Calculated properties

Formula	Symmetry	Method	Rigidity modulus [GPa]	Young's modulus (Y) [GPa]	Transverse contraction ratio	Calculated density [g cm⁻³]	Bulk modulus [GPa]	Elastic anisotropy (universal index)
ZnFeSnO₄	P4₁22	r2SCAN+U	48.0	131	0.36	6.07	157	1.6